Computed values

According to r²SCAN+rVV10, MnP2S8 [P-1] has an elastic constant C44 of 22.0 GPa, an elastic constant C55 of 19.2 GPa, an elastic constant C66 of 13.9 GPa, an elastic constant C14 of 6.1 GPa, an elastic constant C15 of -0.2 GPa and an elastic constant C16 of 2.7 GPa. According to r²SCAN, Tl2SeO4 [P212121] has an elastic constant C44 of 10.3 GPa, an elastic constant C55 of 9.9 GPa and an elastic constant C66 of 9.4 GPa. According to r²SCAN, CaCu5P2 [Immm] has an elastic constant C44 of 25.2 GPa, an elastic constant C55 of 55.5 GPa and an elastic constant C66 of 57.2 GPa. At the r²SCAN level, ScNi3Al9 [R32] shows an elastic constant C11 of 237 GPa, an elastic constant C12 of 63.8 GPa, an elastic constant C13 of 50.7 GPa, an elastic constant C33 of 246 GPa, an elastic constant C44 of 84.3 GPa and an elastic constant C14 of 0.2 GPa. At the r²SCAN+rVV10 level, C4H7ClN2Na2O4S [Imma] shows an elastic constant C11 of 32.8 GPa, an elastic constant C12 of 8.6 GPa, an elastic constant C13 of 14.1 GPa, an elastic constant C22 of 75.6 GPa, an elastic constant C23 of 25.8 GPa and an elastic constant C33 of 61.6 GPa. According to r²SCAN, Sr2Mg2Ag [C2/c] has an elastic constant C44 of 14.5 GPa, an elastic constant C55 of 16.3 GPa, an elastic constant C66 of 10.1 GPa, an elastic constant C15 of -7.7 GPa, an elastic constant C25 of 2.1 GPa and an elastic constant C35 of 0.7 GPa. At the r²SCAN level, Sr2Pd4CuGa3 [P-4m2] shows an elastic constant C11 of 114 GPa, an elastic constant C12 of 61.5 GPa, an elastic constant C13 of 85.7 GPa, an elastic constant C33 of 115 GPa, an elastic constant C44 of 28.7 GPa and an elastic constant C66 of 9.6 GPa. According to r²SCAN+rVV10, C14H16 [P-1] has an elastic constant C45 of -0.5 GPa, an elastic constant C46 of 1.7 GPa and an elastic constant C56 of 1.2 GPa. At the r²SCAN+rVV10 and r²SCAN level, Sr2ZnSbAs [Cmc21] shows an elastic constant C44 of 17.0 GPa, an elastic constant C55 of 35.8 GPa and an elastic constant C66 of 35.1 GPa. According to r²SCAN+rVV10, RbMnBi [P4/nmm] has an elastic constant C11 of 53.5 GPa, an elastic constant C12 of 5.7 GPa, an elastic constant C13 of 14.4 GPa, an elastic constant C33 of 32.4 GPa, an elastic constant C44 of 7.9 GPa and an elastic constant C66 of 21.0 GPa. At the r²SCAN level, Sc10In3Te3 [P-62m] shows an elastic constant C11 of 144 GPa, an elastic constant C12 of 56.5 GPa, an elastic constant C13 of 32.2 GPa, an elastic constant C33 of 130 GPa and an elastic constant C44 of 46.2 GPa. At the r²SCAN level, Y4GeSe2S [P2/m] shows an elastic constant C44 of 67.5 GPa, an elastic constant C55 of 67.7 GPa, an elastic constant C66 of 53.7 GPa, an elastic constant C15 of -22.5 GPa, an elastic constant C25 of 21.4 GPa and an elastic constant C35 of 0.5 GPa. According to r²SCAN+U, W2O2(PO4)(P2O7) [P-1] has an elastic constant C44 of 41.1 GPa, an elastic constant C55 of 27.1 GPa, an elastic constant C66 of 26.2 GPa, an elastic constant C14 of 16.1 GPa, an elastic constant C15 of 5.7 GPa and an elastic constant C16 of 1.8 GPa. According to r²SCAN, SmPdSi [Pnma] has an elastic constant C44 of 68.1 GPa, an elastic constant C55 of 57.2 GPa and an elastic constant C66 of 48.4 GPa. According to r²SCAN, Sr2Al3 [Fdd2] has an elastic constant C11 of 61.5 GPa, an elastic constant C12 of 34.7 GPa, an elastic constant C13 of 15.6 GPa, an elastic constant C22 of 65.7 GPa, an elastic constant C23 of 24.7 GPa and an elastic constant C33 of 73.9 GPa. At the r²SCAN level, CuSeO4 [P21/m] shows an elastic constant C46 of -12.8 GPa. At the r²SCAN level, Mg3Rh2Ga4 [C2/m] shows an elastic constant C46 of 22.2 GPa. According to r²SCAN+U, SrCoP2O7 [P21/c] has an elastic constant C46 of -10.1 GPa. At the r²SCAN level, EuMg2 [P63/mmc] shows an elastic constant C11 of 57.6 GPa, an elastic constant C12 of 14.7 GPa, an elastic constant C13 of 13.1 GPa, an elastic constant C33 of 62.4 GPa and an elastic constant C44 of 18.1 GPa. According to r²SCAN, BaTiNiAs2 [I-4m2] has an elastic constant C11 of 126 GPa, an elastic constant C12 of 42.7 GPa, an elastic constant C13 of 47.2 GPa, an elastic constant C33 of 97.3 GPa, an elastic constant C44 of 31.7 GPa and an elastic constant C66 of 38.4 GPa. According to r²SCAN, Cd2OS [Cm] has an elastic constant C44 of 18.9 GPa, an elastic constant C55 of 17.8 GPa, an elastic constant C66 of 13.4 GPa, an elastic constant C15 of 0.1 GPa, an elastic constant C25 of 5.4 GPa and an elastic constant C35 of -14.3 GPa. At the r²SCAN+U level, CaFe2O4 [Cmcm] shows an elastic constant C44 of 103 GPa, an elastic constant C55 of 82.4 GPa and an elastic constant C66 of 78.3 GPa. According to r²SCAN, K4SnSb2F14 [P-1] has an elastic constant C24 of -2.7 GPa, an elastic constant C25 of 0.5 GPa, an elastic constant C26 of -0.7 GPa, an elastic constant C34 of -3.9 GPa, an elastic constant C35 of -2.1 GPa and an elastic constant C36 of -1.4 GPa. At the r²SCAN level, MgRuAs [P-62m] shows an elastic constant C11 of 250 GPa, an elastic constant C12 of 96.7 GPa, an elastic constant C13 of 110 GPa, an elastic constant C33 of 172 GPa and an elastic constant C44 of 59.9 GPa.